Calculated properties

Within PBE, lithium indium diselenide in R-3m is found to have a cell volume V (hexagonal axes, Z = 3) of 265.3 Å³ and a volume per atom of 22.11 Å³.

Within CHGNet 0.3.0 (machine-learned potential), In3AlP4 in Cm is found to have a cell volume V of 392.3 Å³ and a number of formula units Z of 2.

AuZn2 in Fm-3m was studied in r2SCAN, where its cell volume V equals 218.2 Å³ and its number of atoms in the cell equals 12.

ScHfN2 in R-3m was studied in r2SCAN, where its cell volume V (hexagonal axes) equals 137.6 Å³ and its number of formula units Z equals 3.

Sr2TiMnO6 in P4/mmm was studied in MACE-MPA-0 (machine-learned potential) (remark: not the ground state), where its cell volume V (10 atoms) equals 119.8 Å³ and its volume per atom equals 11.98 Å³.

Within PBE+D3(BJ), SnGeS4 in P2/m is found to have a cell volume V (6 atoms) of 125.5 Å³ and a volume per atom of 20.92 Å³.

Within r2SCAN, Ca2GaAl2 in C2/m is found to have a cell volume V (Z = 4) of 482.4 Å³.

Ni5CuSi4 in P4/mmm was studied in N12, where its cell volume V (Z = 1) equals 111.8 Å³.

CaCo2Ge2 in I4/mmm was studied in PBE, where its cell volume V equals 165.3 Å³, its number of atoms in the cell equals 10 and its volume per atom equals 16.53 Å³.

MgZnGeSeBrCl3 in P3m1 was studied in HSEsol, where its cell volume V (Z = 1) equals 201.1 Å³.

Within PET-MAD-S 1.6 (machine-learned potential), Cu2CdSnS2Se2 in C2 is found to have a cell volume V of 730.8 Å³ and a number of atoms in the cell of 32.

Within PBE+U, Cs2Cr2Al2O7 in Imm2 is found to have a cell volume V (26 atoms) of 505.7 Å³.

TiAl3-type TaPd3 was studied in r2SCAN+SOC, where its cell volume V equals 121.5 Å³, its number of formula units Z equals 2 and its volume per atom equals 15.19 Å³.

SrCrFeP2 in I-4m2 was studied in LDA (remark: doubtful: it relaxed to a cell whose proportions differ from the given one's by over 8%), where its cell volume V equals 159.8 Å³ and its number of atoms in the cell equals 10.

Within PBEsol, TaMoCo4 in P-6m2 is found to have a cell volume V (Z = 2) of 142.4 Å³ and a volume per atom of 11.87 Å³.

Within r2SCAN, CaAu4P2 in R-3m is found to have a cell volume V (hexagonal axes) of 399.9 Å³, a number of formula units Z of 3 and a volume per atom of 19.04 Å³.

Ag2SbTe in P-6m2 was studied in HSE06, where its cell volume V (4 atoms) equals 97.69 Å³ and its volume per atom equals 24.42 Å³.

HfTiCr4 in Pmma was studied in PBEsol, where its cell volume V (12 atoms) equals 163.9 Å³ and its volume per atom equals 13.66 Å³.

Mg2TaCo5B2 in P4/mbm was studied in r2SCAN, where its cell volume V equals 222.8 Å³ and its number of formula units Z equals 2.

Within r2SCAN, Sc5MnRh6 in Immm is found to have a cell volume V of 386.4 Å³ and a number of atoms in the cell of 24.

Ag4InSn in Amm2 was studied in PBEsol, where its cell volume V equals 224.0 Å³ and its number of atoms in the cell equals 12.

Y2BiSb3O8Br2 in I4mm was studied in MACE-MPA-0+D3(BJ) (machine-learned potential), where its cell volume V (Z = 2) equals 519.1 Å³ and its volume per atom equals 16.22 Å³.

Within r2SCAN, Mo3B4 in Immm is found to have a cell volume V of 134.5 Å³ and a number of atoms in the cell of 14.

Y2NiOsO6 in P21/c was studied in r2SCAN, where its cell volume V (Z = 2) equals 226.2 Å³.